Calculated properties

Ba2Al4Si3Sn in P-4m2 was studied in AM05, where its unit-cell volume (10 atoms) equals 227.0 Å³ and its volume per atom equals 22.70 Å³.
Within r2SCAN meta-GGA, BeTa in Cmcm is found to have a cell volume V of 104.3 Å³ and a number of atoms in the cell of 8.
ScAu in Pm-3m was studied in optB88-vdW, where its volume of the conventional unit cell equals 38.91 Å³ and its number of atoms in the cell equals 2.
Within r2SCAN meta-GGA, GaPd3Sc2 in P-3m1 is found to have a unit cell volume of 199.0 Å³ and a number of atoms in the cell of 12.
Within DFT-LDA, ZnAu2AlBa in I-4m2 is found to have a unit cell volume of 213.8 Å³ and a number of atoms in the cell of 10.
C in R-3 was studied in LCBOP (force field), where its unit cell volume (hexagonal axes) equals 138.7 Å³ and its number of atoms in the cell equals 24.
Within r2SCAN+rVV10, ordered YTe0.5S0.5 in R3m is found to have a unit cell volume (hexagonal axes, 12 atoms) of 296.6 Å³.
Within optB88-vdW, α-SnCsI3 is found to have a unit-cell volume of 248.8 Å³, a number of formula units Z of 1 and a volume per atom of 49.77 Å³.
SrGe2 in P-3m1 was studied in r2SCAN meta-GGA, where its unit cell volume equals 76.11 Å³ and its number of atoms in the cell equals 3.
TaNbN2 in P4/mmm was studied in r2SCAN+SOC, where its unit cell volume (4 atoms) equals 42.69 Å³ and its volume per atom equals 10.67 Å³.
ordered Sn0.5Ge0.5S0.5Se1.5 in P21/m was studied in HSE06+D3, where its unit cell volume equals 291.1 Å³ and its number of atoms in the cell equals 12.
Within r2SCAN+U, VCa5O6 in C2/m is found to have a volume of the conventional unit cell (24 atoms) of 313.2 Å³.